DFT results

At the r²SCAN level, chalcopyrite CdSiAs2 in I-42d shows a maximum Pockels coefficient r_max of 4.28 pm/V, a maximum electro-optic figure of merit n³r of 165 pm/V and a largest n³r divided by the dielectric constant along the field of 11.9 pm/V. At the r²SCAN+U level, FeO5RuSc in Pmc2_1, No. 26 shows a volume per atom of 10.9 Å³ per atom. At the r²SCAN level, BCCuF4O in R3m, No. 160 shows a magnetic moment of 0.00 Bohr magnetons per atom. At the HSE06 + SOC level, holes in AgInF4 in P21/c shows a maximum PF/τ at 300 K of 8.6 ×10¹⁰ W/(m K² s), a maximum PF/τ at 600 K of 13 ×10¹⁰ W/(m K² s) and a maximum PF/τ at 900 K of 14 ×10¹⁰ W/(m K² s). According to r²SCAN+rVV10, P4Si2Sr3 in C2/c, No. 15 has a high-frequency edge of the phonon DOS of 507 1/cm, a highest long-wavelength LO phonon frequency ωLO of 507 1/cm, a phonon band centre of 224 1/cm, a Debye temperature θD from the average phonon frequency of 430 K, a largest gap in the vibrational density of states (VDOS) of 61 1/cm and a zero-point energy of 41.7 meV per atom. According to r²SCAN, AlMn2Zn6 in Fmmm, No. 69 has a Vzz(Mn) of 2.53 ×10²¹ V/m², an EFG asymmetry parameter η at the Mn site of 0.24, a Mn quadrupolar coupling constant CQ (absolute value) of 20.2 MHz, a highest nuclear quadrupole resonance frequency of manganese of 6.00 MHz, a Vzz(Al) of 1.81 ×10²¹ V/m² and an EFG asymmetry parameter η at the Al site of 0.32. At the r²SCAN+U level, Ni5O24P6Sb in R3, No. 146 shows a volume per atom of 11.9 Å³ per atom. At the r²SCAN+U level, HfO7Si2V in C2, No. 5 shows a Vzz(Hf) of 19.0 ×10²¹ V/m², an EFG asymmetry parameter η at the Hf site of 0.90, a Hf quadrupolar coupling constant CQ (absolute value) of 1549 MHz, a highest nuclear quadrupole resonance frequency of hafnium of 303 MHz, a Vzz(V) of 2.65 ×10²¹ V/m² and an EFG asymmetry parameter η at the V site of 0.11. According to r²SCAN+U, brownmillerite-type Co2O5Sr2 in Ima2, No. 46 has a slope of ln(magnetic moment) vs. ln(volume) of 0.06 and a bulk modulus of 109 GPa. According to r²SCAN, Y2IrGa6 in C2/m has an occupation n_4d per Y atom of 2.2, an occupied Y 4d band centre relative to EF of -2.64 eV, an occupation n_5d per Ir atom of 8.0, an occupied Ir 5d band centre relative to EF of -3.01 eV, an occupation n_4s per Ga atom of 1.0 and an occupied Ga 4s band centre relative to EF of -6.69 eV. At the GGA-PBEsol level, CdP4 (cadmium tetraphosphide) in P2_1/c, No. 14 (remark: without LO-TO splitting) shows a top zone-centre optical mode of 469 1/cm. At the r²SCAN+U level, Sr2FeUO6 in P21/c shows an elastic modulus c44 of 56.2 GPa, an elastic modulus c55 of 47.0 GPa, an elastic modulus c66 of 40.3 GPa, an elastic modulus c15 of 13.5 GPa, an elastic modulus c25 of 2.2 GPa and an elastic modulus c35 of 6.0 GPa. According to r²SCAN, Fe2MnPt5 in I4/mmm, No. 139 (remark: not the ground state) has a softest optical mode frequency at q = 0 (negative if unstable) of 64.75 1/cm. At the r²SCAN+U level, Cr2O5P in C2/c, No. 15 shows an energy separation to the next valence band of the same spin of 0.77 eV. According to revTPSS, Ca5Ni3 in I4/mcm, No. 140 has a ΔEf of 0.06 eV/atom. At the r²SCAN+rVV10 level, AgCl6CsTc in P-31c, No. 163 shows an occupation n_5p per Cs atom of 6.0, a centroid of the occupied Cs 5p PDOS (E_VBM = 0) of -7.17 eV, an occupation n_4d per Ag atom of 9.9, a centroid of the occupied Ag 4d PDOS (E_VBM = 0) of -1.45 eV, an occupation n_4d per Tc atom of 5.1 and a centroid of the occupied Tc 4d PDOS (E_VBM = 0) of -3.31 eV. According to r²SCAN, Ga4IrNi3 in I4/mmm, No. 139 has a slope of ln(magnetic moment) vs. ln(volume) of 10.5 and a bulk modulus of 186 GPa. According to r²SCAN, paracelsian (barium aluminosilicate) has a bulk modulus of 73 GPa. According to r²SCAN+U, Zn2NiSeO6 in C2/c has an E above hull of 35 meV per atom and a mass per unit volume of 5.75 g/cm^3. At the SevenNet-0 (machine-learned potential) level, Ti4Ga3 in P6/mmm shows a bulk modulus of 119 GPa. At the r²SCAN level, B3V in C2/m, No. 12 shows an electron-phonon resistivity at 300 K of 14.0 μΩ·cm. At the HSE level, tetragonal AgTe2Tm shows an undoped thermopower S at 900 K with relaxation time inversely proportional to the DOS of 540 μV K⁻¹. At the SCAN level, CoHfRh2 in P4/mmm, No. 123 shows a magnetic moment of 0.60 Bohr magnetons per atom. According to r²SCAN, Ag3Ba4Pt in Pmm2, No. 25 has a Ba 5d contribution to N(EF) in states per eV per Ba atom of 0.89, a Pt 5d contribution to N(EF) in states per eV per Pt atom of 0.14 and an Ag 4d contribution to N(EF) in states per eV per Ag atom of 0.026. According to r²SCAN, IrK2O4 in C2/m, No. 12 has a ΔEf of -1.28 eV/atom. At the r²SCAN level, Ge2NiYZn in I-4m2, No. 119 shows an a of 4.016 Å, a c lattice constant of 10.39 Å, a mass per unit volume of 7.100 g/cm^3 and an average distance from each atom to its closest neighbor of 2.561 Å. At the r²SCAN + SOC level, CuGa5S8 in C2 shows a spin splitting of the valence band of 0.00 meV, a valence-band spin-splitting strength αv of 0.05 eV Å and a conduction band spin-splitting energy of 0.00 meV. At the r²SCAN+SOC level, neutral V_Si (site 2 of 6) in ordered Sn0.4Si0.6 in Cm, No. 8 (supercell of 30 atoms) (remark: doubtful: a label or description may not fit the structure that was computed) shows a mean density of states in a window of roughly ±0.4 eV centred on EF of 0.161 states/eV per atom. At the r²SCAN level, Bi on β-Ga2O3(001) shows an interfacial energy γ of 1.39 J/m^2. At the r²SCAN level, FeHfMnTa in P4mm, No. 99 shows a N(EF) with SOC of 0.26 per eV per atom and a spin-orbit-corrected cohesive energy E_coh of 5.44 eV/atom. According to MACE-MPA-0 (machine-learned potential), Ag4InLa in F-43m, No. 216 has a softest optical mode frequency at q = 0 (negative if unstable) of 50.53 1/cm. At the r²SCAN level, Ba2F7In in P2_1/c, No. 14 shows an E above hull of 4 meV per atom, an energy of cohesion of 4.95 eV/atom and a mass per unit volume of 5.40 g/cm^3.